Computed values

tetragonal Pt4GeSi [P4/mmm] was studied in hybrid DFT (HSE06), where its bulk modulus equals 213 GPa.
Within PET-OMat-S (machine-learned potential), trigonal MnMgTeO6 [P312] (remark: not the ground state) is found to have a bulk modulus of 117 GPa.
rhombohedral ScCsTe2 [R-3m] was studied in PET-OMat-S+D3(BJ) (machine-learned potential), where its bulk modulus equals 32 GPa.
C3H5AuClN [P21/m] was studied in rVV10, where its bulk modulus equals 13 GPa.
tetragonal PdCoLaSb2 [P4/nmm] was studied in DFT (r2SCAN), where its bulk modulus equals 109 GPa.
rhombohedral RuAlF6 [R-3] was studied in DFT (r2SCAN), where its bulk modulus equals 48 GPa.
Within DFT (r2SCAN), åkermanite-type CuSr2Si2O7 is found to have a bulk modulus of 96 GPa.
monoclinic IrSrO4 [C2/c] was studied in MACE-MPA-0 (machine-learned potential), where its bulk modulus equals 59 GPa.
Within DFT (r2SCAN), hexagonal OsW3C2 [P-6m2] is found to have a bulk modulus of 380 GPa.
Within DFT (r2SCAN), Ti5IrZn2 [I4/mmm] is found to have a bulk modulus of 144 GPa.
monoclinic PtSbS4 [C2/m] was studied in r²SCAN+rVV10, where its bulk modulus equals 40 GPa.
Within DFT (r2SCAN), monoclinic Ga5N2PSbAs [Cm] is found to have a bulk modulus of 86 GPa.